Computed values

At the r²SCAN level, Fe4CoAs4H [I4/m, no. 87] shows a cell volume of 274.4 Å³ and a number of formula units Z of 2.
At the r2SCAN+rVV10 level, TlAgAlF5 [Imm2, no. 44] shows a unit cell volume (16 atoms) of 254.9 Å³.
According to r2SCAN+rVV10, FeCrO2(OH)2 [Pm, no. 6] has a conventional cell volume (8 atoms) of 71.20 Å³ and a volume per atom of 8.900 Å³.
According to PBEsol, Ta3V2Mo3 [Immm, no. 71] has a conventional cell volume (Z = 2) of 248.9 Å³.
At the HSE06+D3(BJ) level, Hf3Te2 [I4/mmm, no. 139] shows a cell volume V (10 atoms) of 228.1 Å³.
At the PBEsol level, Ba2HfNbSe6 [P4/mmm, no. 123] shows a cell volume of 268.1 Å³ and a number of atoms in the cell of 10.
At the r²SCAN level, ordered K0.5Na0.5ZnP [P-3m1, no. 164] shows a cell volume (6 atoms) of 131.6 Å³.
At the r²SCAN level, V2PdN [R3m] shows a conventional cell volume (hexagonal axes, 12 atoms) of 138.0 Å³ and a volume per atom of 11.50 Å³.
At the r²SCAN level, NdMg2Pt3In3 [Amm2, no. 38] shows a unit-cell volume of 374.2 Å³, a number of formula units Z of 2 and a volume per atom of 20.79 Å³.
According to r²SCAN, Na2ZnSnS4 [I-42m, no. 121] has a conventional cell volume of 395.8 Å³, a number of atoms in the cell of 16 and a volume per atom of 24.74 Å³.
According to optB88-vdW, titanite-type CaSi2O5 [C2/c] has a volume of the unit cell of 326.4 Å³ and a number of atoms in the cell of 32.
According to EAM (force field), Ti3WAl2 [P-3m1, no. 164] has a conventional cell volume of 106.3 Å³ and a number of atoms in the cell of 6.
According to PBEsol, Ca3Lu2CrFe4C10 [Amm2, no. 38] has a unit-cell volume of 477.2 Å³ and a number of formula units Z of 2.
At the r²SCAN level, In2Al3As3Bi2 [R3m, no. 160] shows a unit cell volume (hexagonal axes) of 855.6 Å³ and a number of formula units Z of 3.
According to PET-MAD-S 1.6 (machine-learned potential), Ga2AlB3N2P4 [Cm] has a conventional cell volume (Z = 2) of 313.7 Å³.
According to B3LYP, Au32TeS15 [P-43m, no. 215] has a unit cell volume of 1289 Å³ and a number of formula units Z of 1.
According to r²SCAN, Cu3Ru3NbIr [P3m1, no. 156] has a volume of the conventional unit cell of 217.7 Å³ and a number of atoms in the cell of 16.
According to PET-OMAD-S+D3(BJ) (machine-learned potential), LiHfRhPb [F-43m, no. 216] has a unit cell volume of 259.6 Å³, a number of atoms in the cell of 16 and a volume per atom of 16.23 Å³.
At the LAK level, Sr2AlBiO6 [Fm-3m, no. 225] shows a unit cell volume (40 atoms) of 512.9 Å³.
According to PET-MAD-S 1.6+D3(BJ) (machine-learned potential), Po6Bi2As4Se3 [C2/m] has a unit cell volume (Z = 2) of 897.9 Å³.
According to PBE, Sr2HfZrO6 [C2/m] has a volume of the unit cell of 281.1 Å³, a number of atoms in the cell of 20 and a volume per atom of 14.05 Å³.
According to r²SCAN, RuBe2Si [Fm-3m] has a cell volume V of 165.1 Å³ and a number of formula units Z of 4.
According to r²SCAN, Co4P4TeSe3 [Pc, no. 7] has a volume of the unit cell of 367.3 Å³ and a number of formula units Z of 2.
According to PET-OMat-S (machine-learned potential), BiTlSe2 [R-3m] has a volume of the conventional unit cell (hexagonal axes, 12 atoms) of 368.6 Å³.